Task: estimate the PBEsol result for HfMoRu2P2 in P21/m.
Answer: cell volume V 167.6 Å³, number of atoms in the cell 12 and volume per atom 13.97 Å³

Task: estimate the MACE-MPA-0+D3(BJ) (machine-learned potential) result for C7Si in P3m1.
Answer: cell volume V (Z = 1) 54.05 Å³

Q: What does PET-OMat-S (machine-learned potential) give for Fe4Pt5 in I4/mmm?
A: The cell volume V (18 atoms) is 256.5 Å³.

Task: estimate the r2SCAN+D4 result for trigonal Al2BiF3O3 in No. 157.
Answer: cell volume V (Z = 1) 111.1 Å³

Task: estimate the r2SCAN result for In4AlPSb4 in I-4m2.
Answer: cell volume V (20 atoms) 639.1 Å³

Task: estimate the HSE06+D3 result for trigonal S14W3 in No. 143.
Answer: cell volume V 1154 Å³ and number of atoms in the cell 51

Task: estimate the r2SCAN result for RbZnAl2P3 in P42/mmc.
Answer: cell volume V (14 atoms) 312.5 Å³

Task: estimate the PBE result for monoclinic GeLu2MgO6 in No. 14.
Answer: cell volume V 220.2 Å³, number of atoms in the cell 20 and volume per atom 11.01 Å³

Task: estimate the r2SCAN result for monoclinic CuRhY2 in No. 11.
Answer: cell volume V 171.1 Å³ and number of formula units Z 2

Q: What does PBEsol give for Pt2AgCu4 in R3m?
A: The cell volume V (hexagonal axes) is 280.4 Å³ and the number of atoms in the cell is 21.

Q: What does PBE give for rhombohedral BGaNP in No. 160?
A: The cell volume V (hexagonal axes) is 144.4 Å³ and the number of formula units Z is 3.

Task: estimate the r2SCAN result for cubic CsO3Sn2Tl in No. 198.
Answer: cell volume V (Z = 4) 730.2 Å³ and volume per atom 26.08 Å³

Q: What does MACE-MPA-0 (machine-learned potential) give for cubic Al2CoIr in No. 225?
A: The cell volume V is 205.3 Å³, the number of atoms in the cell is 16 and the volume per atom is 12.83 Å³.

Q: What does EAM (force field) give for rhombohedral Ag2Co3Ta2 in No. 160?
A: The cell volume V (hexagonal axes) is 308.4 Å³, the number of formula units Z is 3 and the volume per atom is 14.68 Å³.

Task: estimate the r2SCAN result for orthorhombic Hg2MgS3 in No. 36.
Answer: cell volume V (Z = 4) 595.9 Å³

Task: estimate the CHGNet 0.3.0 (machine-learned potential) result for tetragonal CdSe2Zn in No. 115.
Answer: cell volume V 106.3 Å³ and number of formula units Z 1